Computed values

crystal	space group	system	method	result	experiment
KPd3B	P6/mmm	-	r2SCAN meta-GGA	magnetization M 0.00 μB per atom	-
Ag2IrBr6	P-31m, trigonal	-	r2SCAN, for the best-conducting or the mean polarisation	energy ħω_pl of the lowest plasma resonance (highest-conductivity or mean polarisation) 0.90 eV	-
Ca2ZnBr6	Cm, monoclinic	temperature: 300	Boltzmann equation in PET-MAD, on a structure that the potential relaxed and DFT didn't	average κL at room temperature (MLIP, BTE) 0.77 W m⁻¹ K⁻¹; MLIP-BTE lattice thermal conductivity κL in the best-conducting direction at room temperature 0.95 W m⁻¹ K⁻¹; phonon thermal conductivity κph in the direction where it is lowest, from the Boltzmann equation with an ML potential at room temperature 0.65 W m⁻¹ K⁻¹; ratio of largest to smallest principal lattice thermal conductivity at room temperature from the phonon Boltzmann equation with a machine-learnt potential 1.48; κL,avg (300 K, isotopically pure, BTE, MLIP) 0.77 W m⁻¹ K⁻¹; mode-averaged relative phonon linewidth ⟨Γ/ω⟩ (MLFF + BTE, 300 K) 3.8 %	-
diamond cubic Si	Fd-3m	at 1.5 GPa	DFT-LDA	theoretical Eg (direct) 2.542 eV	Si (crystalline silicon, Fd-3m) at ambient pressure: smallest direct gap = 3.35 eV (E0' transition)
AuSiAsTe	I2_12_12_1, orthorhombic	-	r2SCAN+rVV10	magnetization M 0.00 μB per atom	-
α-NbPd3	-	-	DFT (PBE)	ΔEf -0.44 eV per atom	-
Ni3GaAl2	P6/mmm, hexagonal	-	r2SCAN meta-GGA	V/N 13.8 Å³ per atom	-
Bi2O2Se	P-3	-	r2SCAN meta-GGA	theoretical band gap 1.85 eV	-